Calculated properties

formula; symmetry; functional; result
orthorhombic In3N2P; Cmc21; PET-OMAD-S (machine-learned potential); "unit-cell volume 437.9 Å³; number of formula units Z 4"
BiVO2(SeO3)2; P21/c; vdW-DF-cx; unit-cell volume (Z = 8) 1309 Å³
trigonal ordered InSe0.75S0.25; P3m1; PET-OMat-S+D3(BJ) (machine-learned potential); "unit-cell volume (8 atoms) 229.5 Å³; volume per atom 28.68 Å³"
NiVO4; C2/c; r2SCAN+U; "unit-cell volume 268.1 Å³; number of formula units Z 4"
cubic Ga32As31; P-43m; r2SCAN+rVV10; "unit-cell volume 1424 Å³; number of atoms in the cell 63; volume per atom 22.60 Å³"
triclinic Bi2SbAsS6Se2; P1; PBEsol; "unit-cell volume 342.7 Å³; number of atoms in the cell 12"
tetragonal ordered GaP0.75Sb0.25; I-42m; PBEsol; "unit-cell volume 351.2 Å³; number of atoms in the cell 16"
tetragonal Na2PdI6; I4/mmm; vdW-DF-C09; unit-cell volume (Z = 2) 623.1 Å³
monoclinic Ge3Se2S; C2/m; r2SCAN+rVV10; unit-cell volume (24 atoms) 504.7 Å³
triclinic LiGeSbSe3; P1; r2SCAN+rVV10; "unit-cell volume (Z = 1) 140.3 Å³; volume per atom 23.39 Å³"
tetragonal Li5MgSi2; P-4m2; r2SCAN; "unit-cell volume 122.5 Å³; number of formula units Z 1"
CdZn3S3Se; Pmm2; r2SCAN; "unit-cell volume 173.9 Å³; number of atoms in the cell 8"